First-principles data

r2SCAN + spin-orbit coupling run on SrSm2Al2O7 (space group I4/mmm), electrons finished: highest power factor over relaxation time (300 K) = 3.1 ×10¹⁰ W/(m K² s), highest power factor over relaxation time (600 K) = 8.0 ×10¹⁰ W/(m K² s), highest power factor over relaxation time (900 K) = 13 ×10¹⁰ W/(m K² s)
r2SCAN+rVV10 run on Rb2S3 (space group Cmc21), (010) surface, ending in S over 2 S, from the bulk band edges finished: surface electron affinity = 3.15 eV
r2SCAN+rVV10 run on C₄₅H₂₇EuO₆ (space group #1) finished: electrons per atom (filled shells, Eu 5d) = 1.0, band centre from the Fermi level (filled shells, Eu 5d) = -5.08 eV, electrons per atom (filled shells, Eu 4f) = 6.4, band centre from the Fermi level (filled shells, Eu 4f) = -1.02 eV, electrons per atom (filled shells, H 1s) = 0.7, band centre from the Fermi level (filled shells, H 1s) = -6.30 eV
r2SCAN run on Sr2Al2GeO7 (space group P21), at 600 K finished: median free path (heat carriers) = 23 nm, median speed (heat carriers) = 3.1 km/s, median lifetime (heat carriers) = 7.3 ps